DFT results

formula & space group & theory & plasma frequency ω$_{p}$ [eV] & r.m.s. Fermi speed [×10⁵ m/s] & resistivity–mean free path product (ρλ) [×10⁻¹⁶ Ω m²] & ω$_{p}$,min [eV] & Drude plasma energy (maximum over directions) [eV] & ρλ product along the best axis [×10⁻¹⁶ Ω m²] \\
\hline
PtRh & C2/m, monoclinic & r2SCAN & 7.59 & 4.39 & 4.10 & 6.69 & 8.08 & 3.74 \\